Computed values

* kiddcreekite (WSnCu6S8), Sn_Cu defect, at the chemical potential limit most favorable to the defect: r²SCAN with HSE06 band edges (remark: further charges may be stable) formation energy with the Fermi level at midgap 1.48 eV
* triclinic Ba2P2TeO9 (P-1, #2), V_Ba defect, 2i site at (0.37, 0.81, 0.42), under the growth conditions most favorable for the defect: r²SCAN with HSE06 band edges formation energy with the Fermi level at midgap 0.82 eV
* beta-gallium oxide (C2/m, #12), La_Ga defect, 4i site at (0.34, 0, 0.19), under the growth conditions most favorable for the defect: r²SCAN with HSE06 band edges formation energy with the Fermi level at midgap 2.46 eV
* monoclinic Sr5P8 (C2/m, #12), V_Sr defect, 2a site at x = 0, y = 0, z = 0, growth conditions giving the lowest defect formation energy: r²SCAN+rVV10 with HSE06 band edges formation energy with the Fermi level at midgap 2.18 eV
* cubic ordered Cd0.75Zn0.25S (P-43m, #215), V_Zn defect, at the chemical potential limit most favorable to the defect: r²SCAN with HSE06 band edges (remark: further charges may be stable) formation energy with the Fermi level at midgap 2.18 eV
* InAl3P4 (P-43m), In vacancy, in the growth that favours it most: r²SCAN with HSE06 band edges (remark: further charges may be stable) formation energy with the Fermi level at midgap 3.63 eV
* tetragonal TlLiS (P4/nmm, #129), V_Tl defect, at the chemical potential limit most favorable to the defect: r²SCAN+rVV10 with HSE06 band edges formation energy with the Fermi level at midgap 0.53 eV
* příbramite (copper antimony diselenide), Sb_i defect, at the chemical potential limit most favorable to the defect: r²SCAN+rVV10 with HSE06 band edges (remark: further charges may be stable) formation energy with the Fermi level at midgap 1.91 eV